Formula & Symmetry & Case & Functional & Result \\
\hline
orthorhombic GeS(100) covered by tetragonal Bi2O2Te(112) & - & - & r2SCAN+rVV10 with HSE06 band edges & ΔE_v (Bi2O2Te relative to GeS) 0.349 eV; ΔE_c (Bi2O2Te relative to GeS) -1.14 eV \\
Ba2InO4 & I4/mmm & - & PBEsol & lowest ω_opt(Γ) (< 0 if imaginary) 75.61 cm⁻¹ \\
LaGaBi2 & P4/mmm, no. 123 & - & r2SCAN+rVV10 & Drude plasma frequency 6.44 eV; RMS Fermi velocity 8.56 ×10⁵ m/s; ρλ 11.0 ×10⁻¹⁶ Ω m²; minimum plasma frequency 4.37 eV; largest principal value of ω_p 7.26 eV; resistivity scaling figure of merit ρλ for the best axis 9.07 ×10⁻¹⁶ Ω m² \\
MgAgPt3Si & R3m & - & HSE06 & computed E_gap 0.00 eV \\
wurtzite AlN & P63mc, no. 186 & complex of a substitutional germanium impurity at the aluminum site and a substitutional zinc impurity at the aluminum site & HSE06 & M_tot (q = +1) 1 μB; M_tot (q = 0) 0 μB; M_tot (q = -2) 0 μB \\
Y3Ir4Sn4 & Immm, no. 71 & - & r2SCAN & interband ε_2 at 3 eV 11; interband ε_2 at 5 eV 9.3 \\
BaPtSe6 & P-1, no. 2 & - & PBEsol & conduction-band effective mass 0.40 m_0 \\
FrKH2 & R-3m, no. 166 & - & r2SCAN+rVV10 & ab-plane effective electron mass 0.41 m_0; electron m* (∥ c) 0.67 m_0 \\
Ti2NbGe & P4/mmm, no. 123 & - & r2SCAN & ⟨q_Bader⟩(Ti) 0.95 e; ⟨q_Bader⟩(Nb) -0.36 e; ⟨q_Bader⟩(Ge) -1.53 e \\
Y2CuB2 & Cmmm, no. 65 & - & r2SCAN & smallest boron–boron separation d_min 1.70 Å; distance between the nearest yttrium and boron atoms 2.66 Å; distance between the nearest yttrium and copper atoms 3.02 Å \\
CoTaTe2 & P3m1, no. 156 & - & HSE06+SOC & undoped Seebeck coefficient at 600 K in the density-of-states scattering model 524 μV/K; undoped Seebeck coefficient at 900 K in the density-of-states scattering model 379 μV/K \\
Sr2CaPbS4 & P2/m, no. 10 & - & PET-OMAD-S (machine-learned potential) & lowest ω_opt(Γ) (< 0 if imaginary) 55.59 cm⁻¹ \\
InS & R-3m, no. 166 & - & HSE06+D3 & net magnetization 0.00 μB per atom \\
Rb4ScPu3S8 & R-3m, no. 166 & - & r2SCAN+rVV10 & conduction-band effective mass 9.30 m_0 \\
Ge(SeO3)2 & P21/c, no. 14 & vacancy on the germanium sublattice, under the most favorable growth conditions for the defect & r2SCAN with HSE06 band edges & formation energy ΔE_f with the Fermi level at the center of the bandgap 5.32 eV \\
Nb6FeAl & Pm-3, no. 200 & - & r2SCAN & bulk modulus K 170 GPa \\